Calculated properties

r²SCAN run on Zn2Ba2As3 [C2/m] finished: energy of formation = -0.96 eV/atom
HSE06 run on MnBa2RbCl8 [P-1] finished: computed band gap = 1.80 eV
HSE06 run on GeTiO4 [P21/c], on the lattice of GeSiO4 finished: computed smallest direct gap = 3.943 eV
HSE06 + SOC run on CuInZrSe2S [Cmcm], electrons finished: highest power factor over relaxation time (300 K) = 21 ×10¹⁰ W/(m K² s), highest power factor over relaxation time (600 K) = 39 ×10¹⁰ W/(m K² s), highest power factor over relaxation time (900 K) = 51 ×10¹⁰ W/(m K² s)
r²SCAN and r²SCAN+rVV10 run on wurtzite copper(I) iodide [P63mc] (remark: signs depend on the cell's orientation) finished: electrons' part of the Pockels coefficient (r33) = 0.16 pm/V, electrons' part of the Pockels coefficient (r13) = -0.39 pm/V, electrons' part of the Pockels coefficient (r51) = -0.38 pm/V
r²SCAN run on PdAl [P213], (100) surface finished: work function = 4.37 eV
HSE06 run on Na3SmCl6 [R3] (remark: 4f levels left out) finished: computed least direct gap = 6.67 eV, computed band gap with spin-orbit coupling = 6.53 eV
r²SCAN + SOC run on Rh2(SO4)3 (rhodium sulfate) [R-3], electron transport (remark: The electrons are so heavy that they may hop rather than move in bands, which the calculation assumes) finished: Seebeck coefficient at 900 K (doping 1e+18 per cm³) = -817 μV/K, Seebeck coefficient at 900 K (doping 1e+19 per cm³) = -619 μV/K, Seebeck coefficient at 900 K (doping 1e+20 per cm³) = -420 μV/K, Seebeck coefficient at 900 K (doping 1e+21 per cm³) = -220 μV/K